crystal  symmetry  theory  theoretical E<sub>g</sub>^dir [eV]  theoretical SOC-corrected band gap [eV]
Fr3CoO3  P21/m  hybrid DFT (HSE06)  3.17  3.17